[hybrid DFT (HSE06)] NaFe₂(SO₃)₂(OH)·H₂O (P1̄, no. 2): calculated lowest direct bandgap = 3.80 eV
[PBE0] Ba₇Mg(O₂)₈ (Cm, no. 8), spin polarization neglected: calculated lowest direct bandgap = 5.09 eV, density = 5.13 g/cm3
[hybrid DFT (HSE06)] B1 ScN: calculated lowest direct bandgap = 2.01 eV [measured: smallest direct gap = 2.1 eV (rock-salt)]
[hybrid DFT (HSE06)] Li2GaAlS4 (I-4): calculated lowest direct bandgap = 4.57 eV, calculated band gap with SOC = 4.57 eV